Calculated properties

Task: estimate the r2SCAN result for Mg2O7Te2 in Cm.
Answer: specific heat at constant volume at 298 K 0.488 J g⁻¹ K⁻¹

Task: estimate the r2SCAN result for CuLaO3 in Pbcm.
Answer: specific heat at constant volume at 298 K 0.394 J g⁻¹ K⁻¹

Task: estimate the r²SCAN+rVV10 result for AlLa3Se7V in P63.
Answer: specific heat at constant volume at 298 K 0.271 J g⁻¹ K⁻¹

Q: What does r2SCAN give for rosiaite (lead metaantimonate)?
A: The specific heat at constant volume at 298 K is 0.309 J g⁻¹ K⁻¹.

Task: estimate the r2SCAN result for Ca2O8Ti3 in C2/m.
Answer: specific heat at constant volume at 298 K 0.695 J g⁻¹ K⁻¹

Task: estimate the r²SCAN+rVV10 result for Cl5NaSn2 in Pnnm.
Answer: specific heat at constant volume at 298 K 0.438 J g⁻¹ K⁻¹

Task: estimate the r²SCAN+U result for B7Co3IO13 in R3c.
Answer: specific heat at constant volume at 298 K 0.556 J g⁻¹ K⁻¹

Task: estimate the r2SCAN result for Ba3MgO8Si2 in P-3.
Answer: specific heat at constant volume at 298 K 0.420 J g⁻¹ K⁻¹